First-principles data

Q: What does DFT-r2SCAN give for V4TaZr [#119]?
A: The conventional cell volume is 188.0 Å³ and the number of atoms in the cell is 12.

Q: What does mBEEF give for AlIrO4 [#14]?
A: The conventional cell volume is 116.7 Å³, the number of formula units Z is 2 and the volume per atom is 9.726 Å³.

Task: estimate the PET-MAD-S 1.6 (machine-learned potential) result for GeSi4C [#8].
Answer: conventional cell volume 200.4 Å³ and number of formula units Z 2

Q: What does DFT-PBEsol give for CdMgTe2 [#123]?
A: The conventional cell volume is 105.5 Å³, the number of formula units Z is 1 and the volume per atom is 26.37 Å³.